When Sr2MnFeO6 (P4/mmm) is calculated with r2SCAN+rVV10 (remark: other calculations of this phase find no net moment), the net magnetic moment is 6.97 μB/formula unit.
When Cu₃NiCo₂ (P3m1, No. 156) is calculated with GGA-PBEsol (remark: another spin order may be lower), the net magnetic moment is 3.62 μB/formula unit.
We ran OFR2 on HfMoSe4 (C2/m) and found that its net magnetic moment is 0.00 μB/formula unit.
When RuMg₂Y₃ (Cmmm, No. 65) is calculated with r²SCAN, the net magnetic moment is 0.00 μB/formula unit.
We ran r2SCAN+rVV10 on CuLa₈Te₇ (Fm3̄m, No. 225) and found that its net magnetic moment is 0.00 μB/formula unit.
When Sc6In2O (Fm-3m) is calculated with r²SCAN, the net magnetic moment is 3.80 μB/formula unit.
When CdMg₄Se₅ (R3m, No. 160) is calculated with HSE, the net magnetic moment is 0.00 μB/formula unit.
When LaVO3 (Pm-3m) is calculated with HSEsol (remark: not the ground state; doubtful), the net magnetic moment is 2.00 μB/formula unit.